- PbSnBeSe3 (space group P21/m): SevenNet-0 (machine-learned potential) K_0 27 GPa
- Au5Sr (space group P6/mmm, #191): DFT (r2SCAN) K_0 104 GPa
- Fe2CoAl8 (space group C2/m): DFT (r2SCAN) K_0 109 GPa
- HfOs2Ge (space group Fm-3m, #225): DFT (r2SCAN) K_0 254 GPa
- Mn2AlSi (space group Pmmm): DFT (r2SCAN) K_0 115 GPa
- Cs3VBr6 (space group R-3c): r²SCAN+U+rVV10 K_0 11 GPa
- NaNbO2 (space group P63/mmc): r²SCAN+rVV10 K_0 167 GPa
- C13H8Cl2O (space group C2/c): r²SCAN+rVV10 K_0 13 GPa
- ordered SrSe0.5S0.5 (space group R-3m, #166): r²SCAN+rVV10 K_0 50 GPa
- NiCoAs (space group Amm2, #38): DFT (r2SCAN) K_0 156 GPa
- ZrHfMgN3 (space group Imm2, #44): DFT (r2SCAN) K_0 230 GPa
- SnV3C (space group Cmcm, #63): DFT (r2SCAN) K_0 137 GPa